CdSO4·H2O (P21/c), N on O's site, site 4e at 0.28 0.1 0.23, in the growth that favours it most
functional: r²SCAN with HSE06 band edges
formation energy E_f of the defect with charge +1 for a Fermi level at the top of the valence band: 1.61 eV
formation energy E_f of the defect with charge 0 for a Fermi level at the top of the valence band: 3.50 eV
formation energy E_f of the defect with charge -1 for a Fermi level at the top of the valence band: 5.62 eV

SbO2F (Cc, #9), Cl_{O} center, 4a position, fractional coordinates 0.07, 0.08, 0.75, equilibrated with the crystal's decomposition phases
functional: r²SCAN with HSE06 band edges
remark: further charges may be stable
formation energy E_f of the defect with charge +1 for a Fermi level at the top of the valence band: 0.32 eV
formation energy E_f of the defect with charge -1 for a Fermi level at the top of the valence band: 7.28 eV

RbNaS (P4/nmm, #129), Rb_{Na} center, growth conditions most conducive to defect formation
functional: r²SCAN+rVV10 with HSE06 band edges
formation energy E_f of the defect with charge 0 for a Fermi level at the top of the valence band: 0.84 eV

ordered Sb2Se1.5S1.5 (Pmc21, #26), S_{Sb} center, 2b position, fractional coordinates 0.5, 0.21, 0.62, optimal growth conditions for forming the defect
functional: r²SCAN+rVV10 with HSE06 band edges
remark: further charges may be stable
formation energy E_f of the defect with charge +1 for a Fermi level at the top of the valence band: 0.54 eV
formation energy E_f of the defect with charge -1 for a Fermi level at the top of the valence band: 1.94 eV

Mg2Si2As3P (C2, #5), H_{i} center, growth conditions most conducive to defect formation
functional: r²SCAN with HSE06 band edges
formation energy E_f of the defect with charge +1 for a Fermi level at the top of the valence band: 0.59 eV
formation energy E_f of the defect with charge -1 for a Fermi level at the top of the valence band: 2.98 eV

Sr2LaGaO5 (Fmmm, #69), Mg_{La} center, growth conditions most conducive to defect formation
functional: r²SCAN with HSE06 band edges
formation energy E_f of the defect with charge +1 for a Fermi level at the top of the valence band: 1.11 eV
formation energy E_f of the defect with charge 0 for a Fermi level at the top of the valence band: 1.66 eV
formation energy E_f of the defect with charge -1 for a Fermi level at the top of the valence band: 2.78 eV

shandite Co3InSnS2, As_{S} center, growth conditions most conducive to defect formation
functional: r²SCAN with HSE06 band edges
formation energy E_f of the defect with charge 0 for a Fermi level at the top of the valence band: 0.89 eV
formation energy E_f of the defect with charge -1 for a Fermi level at the top of the valence band: 0.89 eV

Cd2SnSiP4 (I-4, #82), Mn_{Sn} center, growth conditions most conducive to defect formation
functional: r²SCAN with HSE06 band edges
remark: further charges may be stable
formation energy E_f of the defect with charge -1 for a Fermi level at the top of the valence band: 1.97 eV
formation energy E_f of the defect with charge -2 for a Fermi level at the top of the valence band: 3.09 eV

ZnBe3Se4 (P-43m, #215), Ce_{Zn} center, growth conditions most conducive to defect formation
functional: r²SCAN with HSE06 band edges
formation energy E_f of the defect with charge +2 for a Fermi level at the top of the valence band: 1.17 eV
formation energy E_f of the defect with charge +1 for a Fermi level at the top of the valence band: 1.57 eV
formation energy E_f of the defect with charge 0 for a Fermi level at the top of the valence band: 4.42 eV
formation energy E_f of the defect with charge -1 for a Fermi level at the top of the valence band: 7.93 eV
formation energy E_f of the defect with charge -2 for a Fermi level at the top of the valence band: 11.79 eV
formation energy E_f of the defect with charge -3 for a Fermi level at the top of the valence band: 15.26 eV

defect chalcopyrite ZnGa2S4, V_{Zn} center, growth conditions most conducive to defect formation
functional: r²SCAN with HSE06 band edges
remark: further charges may be stable
formation energy E_f of the defect with charge +4 for a Fermi level at the top of the valence band: 0.68 eV
formation energy E_f of the defect with charge +2 for a Fermi level at the top of the valence band: 1.10 eV
formation energy E_f of the defect with charge -1 for a Fermi level at the top of the valence band: 3.06 eV
formation energy E_f of the defect with charge -2 for a Fermi level at the top of the valence band: 4.49 eV

BaZn2Si2O7 (Cmcm, #63), Zn_{Ba} center, growth conditions most conducive to defect formation
functional: r²SCAN with HSE06 band edges
formation energy E_f of the defect with charge +1 for a Fermi level at the top of the valence band: 0.64 eV
formation energy E_f of the defect with charge 0 for a Fermi level at the top of the valence band: 1.68 eV
formation energy E_f of the defect with charge -1 for a Fermi level at the top of the valence band: 6.30 eV
formation energy E_f of the defect with charge -2 for a Fermi level at the top of the valence band: 11.05 eV

CaC2 (I4/mmm), P on C's site, in the growth that favours it most
functional: r²SCAN with HSE06 band edges
formation energy E_f of the defect with charge +1 for a Fermi level at the top of the valence band: 1.38 eV
formation energy E_f of the defect with charge 0 for a Fermi level at the top of the valence band: 3.92 eV

Hg2CdTe2Se (Cmc21, #36), V_{Se} center, growth conditions most conducive to defect formation
functional: r²SCAN+rVV10 with HSE06 band edges
remark: further charges may be stable
formation energy E_f of the defect with charge +2 for a Fermi level at the top of the valence band: 0.75 eV
formation energy E_f of the defect with charge 0 for a Fermi level at the top of the valence band: 1.11 eV

TmPtSb (F-43m), Ge on Sb's site, in the growth that favours it most
functional: r²SCAN with HSE06 band edges
formation energy E_f of the defect with charge 0 for a Fermi level at the top of the valence band: 0.35 eV
formation energy E_f of the defect with charge -1 for a Fermi level at the top of the valence band: 0.37 eV

molybdenite (MoS2) (P63/mmc, #194), K_{Mo} center, growth conditions most conducive to defect formation
functional: r²SCAN+rVV10 with HSE06 band edges
remark: further charges may be stable
formation energy E_f of the defect with charge 0 for a Fermi level at the top of the valence band: 7.21 eV
formation energy E_f of the defect with charge -1 for a Fermi level at the top of the valence band: 7.60 eV
formation energy E_f of the defect with charge -2 for a Fermi level at the top of the valence band: 8.28 eV
formation energy E_f of the defect with charge -3 for a Fermi level at the top of the valence band: 9.68 eV

BaMg3(CO3)4 (R32), Al on Mg's site, in the growth that favours it most
functional: r²SCAN with HSE06 band edges
remark: further charges may be stable
formation energy E_f of the defect with charge +1 for a Fermi level at the top of the valence band: -2.15 eV